Simulation summary

According to PBE, trigonal manganese bismuth bromide Mn2BiBr (P3m1, No. 156) has a volume of the unit cell of 99.94 Å³, a number of formula units Z of 1 and a volume per atom of 24.99 Å³.
According to PBEsol, hexagonal NbMoCN (P-6m2, No. 187) has a unit cell volume (8 atoms) of 84.09 Å³ and a volume per atom of 10.51 Å³.
At the r²SCAN level, tetragonal DyCuOSe (P4/nmm, No. 129) (remark: not the ground state) shows a unit cell volume of 132.1 Å³ and a number of atoms in the cell of 8.
At the vdW-DF-cx level, trigonal potassium thorium iodide K2ThI6 (P-31m, No. 162) shows a volume of the conventional unit cell (9 atoms) of 437.3 Å³.
According to PBE, hexagonal CeIr3Al2 intermetallic (P6/mmm, No. 191) has a unit cell volume (6 atoms) of 104.5 Å³.
According to r2SCAN+D3(BJ), Al3ScO6 (R-3) has a cell volume (hexagonal axes, Z = 6) of 574.6 Å³ and a volume per atom of 9.576 Å³.
According to PBE, hexagonal potassium bromide KBr (P63/mmc, No. 194) has a unit cell volume of 185.3 Å³ and a number of formula units Z of 2.
At the r²SCAN level, tetragonal sodium lutetium molybdenum oxide Na5LuMo4O16 (I41/a, No. 88) shows a volume of the conventional unit cell (104 atoms) of 1445 Å³ and a volume per atom of 13.89 Å³.
At the r²SCAN level, monoclinic MgSnSbAs (Cc, No. 9) shows a unit cell volume of 496.1 Å³, a number of atoms in the cell of 16 and a volume per atom of 31.01 Å³.
According to rev-vdW-DF2, rhombohedral SmSI (R-3m, No. 166) has a unit cell volume (hexagonal axes, 18 atoms) of 585.5 Å³.
At the r²SCAN level, cubic manganese cobalt rhodium germanide MnCoRhGe (F-43m, No. 216) shows a cell volume V (Z = 4) of 204.8 Å³.
According to PBEsol, orthorhombic ordered AuIn1.5Al0.5 (Cmmm, No. 65) has a unit cell volume (24 atoms) of 525.1 Å³.
According to vdW-DF-cx, fluorite-type LuH2 (Fm-3m, No. 225) has a cell volume (Z = 4) of 122.8 Å³ and a volume per atom of 10.23 Å³.
According to r2SCAN+U, monoclinic calcium titanium tantalum oxide Ca2TiTaO6 (C2/m, No. 12) has a unit-cell volume (Z = 2) of 239.4 Å³.
At the WC level, rutile GeO2 shows a volume of the conventional unit cell of 58.15 Å³, a number of formula units Z of 2 and a volume per atom of 9.691 Å³.
According to r2SCAN+rVV10, Ni2HfTe2 (P-3m1) has a unit-cell volume of 107.7 Å³ and a number of atoms in the cell of 5.